DFT results

compound & space group & theory & result \\
\hline
Al2CaPbPt & Fmm2 & DFT (r2SCAN) & unit cell volume (20 atoms) 435.1 Å³ \\
Cl4CsKPd & Pmmm & hybrid DFT (HSE06) & volume of the unit cell 241.8 Å³; number of atoms in the cell 7 \\
vacancy-ordered double perovskite Cl6Cs2Pt & Fm-3m & DFT (PBEsol) & unit-cell volume (36 atoms) 1063 Å³; volume per atom 29.54 Å³ \\
AsFeO4 & Cmcm & DFT (PBE) & unit-cell volume 294.9 Å³; number of formula units Z 4; volume per atom 12.29 Å³ \\
zinc-blende SiSn & - & DFT (PBEsol) & cell volume V 215.3 Å³; number of formula units Z 4; volume per atom 26.91 Å³ \\
SrPbO3 & R-3 & SevenNet-0 (machine-learned potential) & cell volume (hexagonal axes, 30 atoms) 495.2 Å³; volume per atom 16.51 Å³ \\
WHf2SiO8 & Pm & DFT (r2SCAN) & cell volume V 131.6 Å³; number of formula units Z 1; volume per atom 10.97 Å³ \\
BaHfP2 & C2/m & r2SCAN+D3(BJ)+SOC & conventional cell volume 193.4 Å³; number of formula units Z 2 \\
AsGa2In2P3 & Pm & PET-OMat-S (machine-learned potential) & cell volume V (8 atoms) 194.1 Å³; volume per atom 24.26 Å³ \\
CsNa2As & R3m & PBEsol+D3 & unit cell volume (hexagonal axes, 12 atoms) 425.2 Å³; volume per atom 35.44 Å³ \\
PdTi & P4/nmm & PET-OMat-S (machine-learned potential) & conventional cell volume 64.02 Å³; number of atoms in the cell 4 \\
Li2Mn(O2)3 & R-3 & r2SCAN+U & volume of the unit cell (hexagonal axes, 27 atoms) 261.4 Å³ \\
C14CaS4Ti2 & P-1 & DFT (r2SCAN) & conventional cell volume 837.9 Å³; number of formula units Z 3; volume per atom 13.30 Å³ \\
Au2CuSn3 & C2/m & DFT (PBE) & conventional cell volume (Z = 4) 535.3 Å³ \\
ZrTaC2 & R-3m & DFT (LDA) & unit-cell volume (hexagonal axes) 138.2 Å³; number of atoms in the cell 12; volume per atom 11.52 Å³ \\
Zn2AlNO2 & Cmc21 & r2SCAN-L & unit cell volume (Z = 4) 273.4 Å³ \\